DFT results

At the r²SCAN with spin–orbit coupling level, tetragonal Pt4Rh5Ni (P4/mmm) shows a Ni orbital magnetic moment (spin quantization axis along c) of 0.058 Bohr magnetons and an orbital moment of Ni for a-axis magnetisation of 0.053 Bohr magnetons. At the r²SCAN with spin–orbit coupling level, tetragonal Co2SrP2N (I4/mmm) shows an orbital moment of Co for a-axis magnetisation of 0.001 Bohr magnetons. At the r²SCAN with spin–orbit coupling level, Zr6VGa2 (P-62m) shows a V orbital magnetic moment (spin quantization axis along c) of -0.021 Bohr magnetons and an orbital moment of V for a-axis magnetisation of -0.025 Bohr magnetons. According to r²SCAN with spin–orbit coupling, MnV2O5 (Cmcm) has a Mn orbital magnetic moment (spin quantization axis along c) of -0.003 Bohr magnetons, a V orbital magnetic moment (spin quantization axis along c) of -0.016 Bohr magnetons, a manganese orbital moment m_orb for the [1 0.41 0] spin direction of -0.006 Bohr magnetons and a vanadium orbital moment m_orb for the [1 0.41 0] spin direction of -0.019 Bohr magnetons. At the r²SCAN with spin–orbit coupling level, hexagonal CuFe3Sc2 (P63/mmc) shows a Sc orbital magnetic moment (spin quantization axis along c) of -0.001 Bohr magnetons, a Cu orbital magnetic moment (spin quantization axis along c) of 0.012 Bohr magnetons, an orbital moment of Sc for a-axis magnetisation of -0.004 Bohr magnetons and an orbital moment of Cu for a-axis magnetisation of 0.015 Bohr magnetons. According to r²SCAN with spin–orbit coupling, cubic AlRuNiCr (F-43m) has an orbital moment of Cr for a-axis magnetisation of -0.012 Bohr magnetons, an orbital moment of Ni for a-axis magnetisation of 0.028 Bohr magnetons and an orbital moment of Ru for a-axis magnetisation of 0.022 Bohr magnetons. According to r²SCAN with spin–orbit coupling, tetragonal Ni8Ta (I4/mmm) has an orbital moment of Ta for a-axis magnetisation of -0.006 Bohr magnetons. According to r²SCAN with spin–orbit coupling, tetragonal AgCo2Y5 (I4/mcm) has a Co orbital magnetic moment (spin quantization axis along c) of 0.062 Bohr magnetons and an orbital moment of Co for a-axis magnetisation of 0.051 Bohr magnetons. At the r²SCAN with spin–orbit coupling level, rhombohedral MnNiTeS (R3m) shows a S orbital magnetic moment (spin quantization axis along c) of 0.000 Bohr magnetons and an orbital moment of Ni for a-axis magnetisation of 0.043 Bohr magnetons. According to r²SCAN with spin–orbit coupling, LaFeBC (P4/nmm) has a La orbital magnetic moment (spin quantization axis along c) of -0.001 Bohr magnetons and an orbital moment of Fe for a-axis magnetisation of 0.055 Bohr magnetons. At the r²SCAN with spin–orbit coupling level, Rb2NaCrF6 (Fm-3m) shows an orbital moment of Cr for a-axis magnetisation of -0.025 Bohr magnetons. At the r²SCAN with spin–orbit coupling level, hexagonal NiFeGe (P63/mmc) shows a Ni orbital magnetic moment (spin quantization axis along c) of 0.006 Bohr magnetons and an orbital moment of Ni for a-axis magnetisation of 0.003 Bohr magnetons. According to r²SCAN with spin–orbit coupling, tetragonal AuCr2V3 (P4/mmm) has an Au orbital magnetic moment (spin quantization axis along c) of 0.004 Bohr magnetons and an orbital moment of Au for a-axis magnetisation of 0.012 Bohr magnetons. At the r²SCAN with spin–orbit coupling level, HfRhPt6 (P4/mmm) shows a Hf orbital magnetic moment (spin quantization axis along c) of -0.004 Bohr magnetons. According to r²SCAN with spin–orbit coupling, cubic V4SiTe8 (F-43m) has an orbital moment of V for a-axis magnetisation of -0.024 Bohr magnetons. According to r²SCAN with spin–orbit coupling, Ti5Fe4Co (P4/mmm) has a Co orbital magnetic moment (spin quantization axis along c) of 0.038 Bohr magnetons and an orbital moment of Co for a-axis magnetisation of 0.039 Bohr magnetons.